Simulation summary

## a-Al0.94Mg0.06O0.588N0.588
r2SCAN+rVV10 results
remark: a learned potential made the glass; this method failed its lab check; its conductivities tend to be low
κ_AF(300 K): 1.51 W m-1 K-1
heat diffusivity at 300 K: 0.645 mm²/s

## Bi(CO3)F (space group P-62m, hexagonal)
r2SCAN results
ordinary index of refraction n_o (E ⊥ c): 1.960
refractive index for polarisation parallel to the c-axis: 2.195

## La3AlTiSe7 (space group P6_3, hexagonal)
r2SCAN+rVV10 results
formation energy: -1.93 eV atom⁻¹

## HfSnS3 (space group Pnma), S vacancy, site 4c at 0.27 0.25 0.22
r2SCAN+rVV10 with HSE06 band edges results
remark: further charges may be stable
300 K emission peak width (FWHM) for capture of a VBM hole by the 0 charge state: 0.30 eV

## (0001) Lu2Cu3Zn8Al6 surface (space group R-3m, rhombohedral)
r2SCAN results
specific surface energy: 1.14 J m⁻²

## AgCO2N3 (space group Pbcm, orthorhombic)
r2SCAN results
main component V_zz of the EFG tensor at Ag: -17.0 ×10²¹ V/m²
EFG asymmetry (Ag): 0.61
main component V_zz of the EFG tensor at C: -2.62 ×10²¹ V/m²
EFG asymmetry (C): 0.07

## manganese chromite (MnCr2O4) (space group Fd-3m, cubic)
r2SCAN results
phonon mean free path at 50% cumulative lattice thermal conductivity at 300 K (BTE, r2SCAN): 134.6 nm
four-phonon contribution to the total scattering rate of heat-carrying phonons at 300 K (BTE, r2SCAN): 7.0 %

## Ga2AlN3 (space group I-4m2, tetragonal), -2.25% biaxial strain in the (110) plane, other dimensions held
PBEsol results
lowest optical-branch frequency at the BZ center (negative for an imaginary mode): 173.1 cm^-1
average ε_∞: 5.263
long-wavelength index of refraction (isotropic average): 2.294